With r2SCAN, we obtain for Sc5Sn2Bi (space group I4/mcm) a 3d-projected electron count per Sc site in the occupied bands of 1.9, an occupied Sc 3d band centre relative to EF of -1.46 eV, a 5s-projected electron count per Sn site in the occupied bands of 1.4, an occupied Sn 5s band centre relative to EF of -7.80 eV, a 5p-projected electron count per Sn site in the occupied bands of 3.3 and an occupied Sn 5p band centre relative to EF of -2.50 eV.
Calculations on K2HgBr4 (space group Pbam) with r²SCAN+rVV10 yield a 3p-projected electron count per K site in the occupied bands of 6.0, a band center ε_3p − E_VBM of occupied K states of -12.22 eV, a 5d-projected electron count per Hg site in the occupied bands of 10, a band center ε_5d − E_VBM of occupied Hg states of -5.58 eV, a 4p-projected electron count per Br site in the occupied bands of 5.7 and a band center ε_4p − E_VBM of occupied Br states of -1.46 eV.
Calculations on Ru6AlSi5 (space group Immm) with r2SCAN yield a 4d-projected electron count per Ru site in the occupied bands of 7.6, an occupied Ru 4d band centre relative to EF of -3.24 eV, a 3p-projected electron count per Al site in the occupied bands of 2.0, an occupied Al 3p band centre relative to EF of -5.08 eV, a 3p-projected electron count per Si site in the occupied bands of 2.5 and an occupied Si 3p band centre relative to EF of -5.28 eV.
With r²SCAN+rVV10, we obtain for C9H18AgClN6S3 (space group R3c) a 1s-projected electron count per H site in the occupied bands of 0.6, a band center ε_1s − E_VBM of occupied H states of -7.01 eV, a 3p-projected electron count per S site in the occupied bands of 4.4, a band center ε_3p − E_VBM of occupied S states of -2.22 eV, a 3p-projected electron count per Cl site in the occupied bands of 5.7 and a band center ε_3p − E_VBM of occupied Cl states of -2.00 eV.
Calculations on Na3Rh3TiS8 (space group R-3m) with r2SCAN yield a 4d-projected electron count per Rh site in the occupied bands of 7.8, a band center ε_4d − E_VBM of occupied Rh states of -2.51 eV, a 3d-projected electron count per Ti site in the occupied bands of 2.5, a band center ε_3d − E_VBM of occupied Ti states of -3.14 eV, a 3p-projected electron count per S site in the occupied bands of 4.7 and a band center ε_3p − E_VBM of occupied S states of -3.17 eV.
Calculations on Sn(OH)Br (space group C2/m) with r²SCAN+rVV10 yield a 1s-projected electron count per H site in the occupied bands of 0.3, a band center ε_1s − E_VBM of occupied H states of -7.25 eV, a 4p-projected electron count per Br site in the occupied bands of 5.4 and a band center ε_4p − E_VBM of occupied Br states of -2.14 eV.
Calculations on Y2Ir3Pd2B4 (space group Fmmm) with r2SCAN yield a 4d-projected electron count per Y site in the occupied bands of 2.0, an occupied Y 4d band centre relative to EF of -3.20 eV, a 5d-projected electron count per Ir site in the occupied bands of 7.8, an occupied Ir 5d band centre relative to EF of -4.32 eV, a 4d-projected electron count per Pd site in the occupied bands of 9.1 and an occupied Pd 4d band centre relative to EF of -4.07 eV.
With r2SCAN, we obtain for Zr4BiAsP2 (space group P-6m2) a 4d-projected electron count per Zr site in the occupied bands of 3.1, an occupied Zr 4d band centre relative to EF of -2.80 eV, a 6s-projected electron count per Bi site in the occupied bands of 1.6, an occupied Bi 6s band centre relative to EF of -11.20 eV, a 6p-projected electron count per Bi site in the occupied bands of 3.6 and an occupied Bi 6p band centre relative to EF of -2.80 eV.